Computed values

[r²SCAN+SOC] Mg₂Pd₃Ga [P3̄m1, no. 164]: unit cell volume = 90.78 Å³, number of atoms in the cell = 6, volume per atom = 15.13 Å³
[r²SCAN+rVV10] NaBi3S5 [C2/c]: unit cell volume (Z = 8) = 1868 Å³, volume per atom = 25.94 Å³
[DFT-r2SCAN] VCoGa₂ [P4/mmm, no. 123]: unit cell volume = 50.61 Å³, number of atoms in the cell = 4
[HSEsol] SrOs₂O₆ [P3̄1m, no. 162]: unit cell volume = 123.0 Å³, number of formula units Z = 1, volume per atom = 13.67 Å³
[DFT-PBEsol] hexagonal NiSe: unit cell volume (4 atoms) = 58.95 Å³
[PBE+D3(BJ)] TaW₃S₈ [Cm, no. 8]: unit cell volume = 420.9 Å³, number of formula units Z = 2, volume per atom = 17.54 Å³
[DFT-r2SCAN] TbTlSe2 [R-3m]: unit cell volume (hexagonal axes, Z = 3) = 351.3 Å³
[r²SCAN+rVV10] B₂PN [Amm2, no. 38]: unit cell volume = 99.03 Å³, number of atoms in the cell = 8
[r²SCAN+U] KLi₂MnF₆ [P2/m, no. 10]: unit cell volume = 251.6 Å³, number of atoms in the cell = 20, volume per atom = 12.58 Å³
[MACE-MPA-0 (machine-learned potential)] Ta5W [P-3m1]: unit cell volume (Z = 1) = 107.0 Å³
[PET-OMat-S (machine-learned potential)] Mn₂FeIr₂CoAl₂ [P4̄m2, no. 115]: unit cell volume (8 atoms) = 102.0 Å³
[DFT-PBEsol] CdZnHg2Se3Te [Cm]: unit cell volume = 453.8 Å³, number of formula units Z = 2, volume per atom = 28.36 Å³
[r²SCAN+U] Cu₂RuO₅ [C2/m, no. 12]: unit cell volume = 424.3 Å³, number of formula units Z = 4, volume per atom = 13.26 Å³
[DFT-PBE] Ti₃Ta₃Al₂C₄ [P3̄m1, no. 164]: unit cell volume = 156.8 Å³, number of atoms in the cell = 12
[DFT-r2SCAN] Y₆AsS₄ [Cmcm, no. 63]: unit cell volume = 991.7 Å³, number of atoms in the cell = 44
[PET-MAD-S 1.6+D3(BJ) (machine-learned potential)] HgBe3S3Se [R3m]: unit cell volume (hexagonal axes, Z = 3) = 415.0 Å³, volume per atom = 17.29 Å³